First-principles data

Q: What does r²SCAN give for InGaSn2 (P4/mmm)?
A: The average Bader charge of In is 0.14 e, the average Bader charge of Ga is -0.05 e and the average Bader charge of Sn is -0.05 e.

Q: What does r²SCAN give for Sc2Mg (C2/m)?
A: The cell volume per atom is 24.3 Å³ per atom.

Task: estimate the r2SCAN+rVV10 with HSE06 band edges result for the trigonal GeO2(10-11)/AlAsO4(01-12) interface.
Answer: ΔE_v (GeO2 relative to AlAsO4) -0.0204 eV and ΔE_c (GeO2 relative to AlAsO4) -0.819 eV

Q: What does rSCAN give for Cr3Se4 (R-3, No. 148) (remark: doubtful: the average over energy may be far from the value at the Fermi level itself, and can even change the other way)?
A: The density of states within about 0.4 eV of the Fermi energy is 0.701 states/eV per atom.

Q: What does r2SCAN-L give for KTlCl4 (I41/a) (+3% biaxial strain in the (100) plane)?
A: The calculated min. direct gap is 2.631 eV.

Task: estimate the r²SCAN result for Al2Zn2Au7 (Imm2, No. 44).
Answer: bare conduction-electron plasma energy E_p 6.72 eV, smallest principal value of unscreened ħω_p 5.79 eV, localised surface plasmon Q factor (−ε_1/ε_2) for 633 nm light 1.0, solar absorptance of an opaque sample 22 %, VLT (10 nm film) 23 % and spectral extent of optical hyperbolicity 0.00 eV

Q: What does r2SCAN with HSE06 band edges give for YSe on top of 3C-SiC(100) (remark: this method failed its lab check)?
A: The Schottky barrier Φ_n is 0.86 eV and the Schottky barrier Φ_p is 1.36 eV.

Q: What does r²SCAN give for Pd10Mg5Si16 (F-43m, No. 216)?
A: The Pd 4d orbital occupancy per atom is 9.3, the centre of gravity of the occupied Pd 4d states with respect to the Fermi energy is -4.74 eV, the Si 3p orbital occupancy per atom is 2.9 and the centre of gravity of the occupied Si 3p states with respect to the Fermi energy is -4.79 eV.

Q: What does r2SCAN+rVV10 with HSE06 band edges give for F on O's site in Ba3Sb2O (Pbam) (remark: further charges may be stable)?
A: The number of singly occupied orbitals in the +1 charge state is 0.00 and the number of singly occupied orbitals in the 0 charge state is 1.

Task: estimate the r2SCAN+rVV10 result for BaPtAuBiSb (P21/m).
Answer: Ba 5d PDOS at E_F (states/eV/Ba atom) 0.24, Pt 5d PDOS at E_F (states/eV/Pt atom) 0.25, Au 5d PDOS at E_F (states/eV/Au atom) 0.093, Bi 6s PDOS at E_F (states/eV/Bi atom) 0.032, Bi 6p PDOS at E_F (states/eV/Bi atom) 0.40 and Sb 5s PDOS at E_F (states/eV/Sb atom) 0.027

Task: estimate the r2SCAN+rVV10 result for SrAlBi (Pnma).
Answer: principal EFG component V_zz at the Sr site 3.54 ×10²¹ V/m², Sr quadrupolar asymmetry parameter η_Q 0.22, size of the Sr NMR quadrupolar coupling C_Q 26.1 MHz, Sr NQR frequency ν_NQR (highest line) 4.34 MHz, principal EFG component V_zz at the Al site 2.82 ×10²¹ V/m² and Al quadrupolar asymmetry parameter η_Q 0.97

Task: estimate the PBEsol+DMFT result for spinel V2MgO4 (-1.6% axial strain in the [001] direction) (remark: not the ground state).
Answer: largest persistent d-electron local moment in the paramagnet 1.923 μ_B and largest instantaneous d-electron local moment 2.141 μ_B

Q: What does r²SCAN give for LaSeS (P2_1/c, No. 14)?
A: The bulk modulus is 72 GPa.

Task: estimate the r²SCAN result for Ba2Pd4InGa3 (P-4m2).
Answer: volume-specific absorption cross-section σ_abs/V of a small sphere in H₂O (400–700 nm) 32 μm²/μm³ and volume-specific absorption cross-section σ_abs/V of a small sphere in H₂O (700–1350 nm) 4.4 μm²/μm³

Task: estimate the r²SCAN result for Ga2PdBaGe (I4mm, No. 107) (remark: metallic, and in good metals electrons carry most of the heat).
Answer: ratio of bulk to shear moduli (K/G) 2.24, longitudinal wave velocity 3.95 km s⁻¹, S-wave velocity V_S 2.09 km s⁻¹, average speed of sound 2.34 km s⁻¹, Debye temperature 249 K and theoretical minimum κ_L 0.58 W/(m·K)

Q: What does r²SCAN give for ZrRuIrGa (F-43m)?
A: The average phonon frequency is 170 1/cm, the Debye temperature from the mean phonon frequency is 326 K, the largest phonon band gap is 20 1/cm, the ZPVE is 31.6 meV/atom and the gravimetric heat capacity at constant volume (298 K) is 0.207 J/(g K).

Q: What does r²SCAN give for Li2In(HPO4)(PO4) (P21)?
A: The cell volume per atom is 10.7 Å³ per atom.

Task: estimate the r2SCAN+rVV10 result for a Ba2MgWO6(111)/InGaO3(0001) stack.
Answer: separation work 0.60 J/m², minimum distance across the interface d_min 1.99 Å and interface dipole Δ 0.04 eV

Q: What does r²SCAN give for Sr2P2S6 (P2_1/c, No. 14) (at T = 300 K)?
A: The grain-interior phonon thermal conductivity parallel to a at 100 nm grain size is 1.1 W/(m·K), the phonon thermal conductivity in the b direction inside one 100 nm grain is 1.1 W/(m·K) and the lattice contribution to the thermal conductivity along c within one grain of size 100 nm is 1.3 W/(m·K).

Q: What does SCAN give for γ'-molybdenum monocarbide (P6_3/mmc, No. 194)?
A: The isotropic shear modulus is 140 GPa, the tensile modulus (isotropic) is 371 GPa, the aggregate Poisson's ratio is 0.326, the c11 is 543 GPa, the c12 is 166 GPa and the c13 is 325 GPa.
Experiment gives MoC (hexagonal) a Poisson's ratio of 0.204.

Task: estimate the r2SCAN+rVV10 result for Cs2NbAtBr5 (Fmm2).
Answer: hole effective mass along the c axis 8.4 m0, b-axis hole mass m_h,b 8.4 m0 and hole effective mass along a 46 m0

Task: estimate the r2SCAN+U result for LaCr3(BO3)4 (R32).
Answer: calculated smallest valence-to-conduction band separation at the same k-point 3.11 eV

Task: estimate the r2SCAN+rVV10 with HSE06 band edges result for Im-3 IrAs3(110) on Pm-3m BaSnO3(110), fit 2.
Answer: ΔE_v (IrAs3 relative to BaSnO3) 3.41 eV and ΔE_c (IrAs3 relative to BaSnO3) 1.55 eV

Q: What does r²SCAN give for Ru4VTa5 (P4/mmm, No. 123)?
A: The modulus of rigidity (G) is 90.6 GPa, the Young's modulus (Y) is 243 GPa, the negative ratio of transverse to axial strain is 0.34, the volumetric mass density is 14.4 g/cm3, the bulk modulus under hydrostatic loading is 250 GPa and the elastic anisotropy (universal index) is 0.16.

Q: What does r²SCAN give for Sn4Am3BiO14 (R-3m, No. 166)?
A: The average Bader charge of Bi is 1.99 e, the average Bader charge of Am is 2.11 e, the average Bader charge of Sn is 2.57 e and the average Bader charge of O is -1.33 e.

Q: What does r²SCAN give for In2Ca5 (Ibam, No. 72)?
A: The volume-specific absorption cross-section σ_abs/V of a small sphere in H₂O (400–700 nm) is 27 μm²/μm³ and the volume-specific absorption cross-section σ_abs/V of a small sphere in H₂O (700–1350 nm) is 5.3 μm²/μm³.

Task: estimate the r²SCAN result for GaInHgO4 (Imma, No. 74).
Answer: bulk modulus 152 GPa

Task: estimate the r²SCAN result for La4Ni2InB6 (R-3m).
Answer: bulk modulus 88 GPa

Task: estimate the r²SCAN result for Au2AgPtLa4 (R-3m, No. 166).
Answer: Ag 4d orbital occupancy per atom 9.8, centre of gravity of the occupied Ag 4d states with respect to the Fermi energy -4.95 eV, Au 5d orbital occupancy per atom 9.5 and centre of gravity of the occupied Au 5d states with respect to the Fermi energy -4.90 eV

Task: estimate the the study of doping limits (r2SCAN, against HSE06's band edges) result for W9Ta2Cs2S22 (Amm2, No. 38).
Answer: upper limit of the Fermi level under n-type doping, measured down from the CBM 0.10 eV

Task: estimate the r2SCAN+rVV10 result for a trigonal GeO2(10-10)/Ta3N5(001) stack, coincidence cell 2.
Answer: minimum distance across the interface d_min 1.81 Å

Q: What does r²SCAN give for La6Ge2Si (Immm, No. 71)?
A: The ρ × λ (worst axis) is 69.6 ×10⁻¹⁶ Ω m².